Computed values

crystal, symmetry, functional, result
KCr3O8, #12, r2SCAN+rVV10, maximum local magnetic moment 2.21 μB; magnetization 0.00 T; E(lowest non-FM order) − E(FM) -11 meV per magnetic atom
La5Pb3, #193, r2SCAN meta-GGA, net magnetization 0.4 Bohr magnetons per atom
Li3MgPd2Ge2, #115, r2SCAN meta-GGA, smallest principal plasma frequency ħω_p 6.63 eV; fraction of incident solar radiation absorbed by a flat surface 26 %; plasmonic figure of merit −ε′/ε″ at 633 nm 4.03; R(633 nm) 86 %; visible light transmittance of a film 10 nm thick 79 %; polarization-dependent reflectance difference (633 nm) 2 points
LuIrGa2, #63, r2SCAN meta-GGA, density 11.99 g/cc; decomposition energy ΔE_d (compound minus competing phases) 17 meV atom⁻¹; crystal binding energy relative to isolated atoms 5.09 eV per atom; density of states at the Fermi level 0.52 per eV per atom
SrHgO2, #166, r2SCAN meta-GGA, calculated bandgap 2.8 eV
HfBeB, P63/mmc, r2SCAN meta-GGA, G-modulus 172 GPa; modulus of elasticity 395 GPa
SrRhTl3, #107, r2SCAN meta-GGA, net magnetization 0.0 Bohr magnetons per atom
Bi3O4I, #123, r2SCAN+rVV10, volume per atom 19 Å³ per atom